With r2SCAN+rVV10 shifted to the HSE06 gap, we obtain for Fr2CaI2Cl2 (I4/mmm) an energy at which direct absorption first reaches 1 per micrometre of 5.25 eV, a computed absorption onset relative to the band gap of 0.05 eV, an energy at which direct absorption first reaches 10 per micrometre of 5.70 eV, a linear absorption coefficient (direct transitions, 589 nm) of 0.00 per μm and a theoretical maximum power conversion efficiency of a 0.5 μm thick solar cell from direct absorption of 0.0 %. Calculations on cesium potassium mercury oxide (CsKHgO2) (I4mm) with r2SCAN shifted to the HSE06 gap yield an energy at which direct absorption first reaches 1 per micrometre of 3.93 eV, a computed absorption onset relative to the band gap of 0.52 eV, an energy at which direct absorption first reaches 10 per micrometre of 4.21 eV, a linear absorption coefficient (direct transitions, 589 nm) of 0.00 per μm and a theoretical maximum power conversion efficiency of a 0.5 μm thick solar cell from direct absorption of 0.1 %.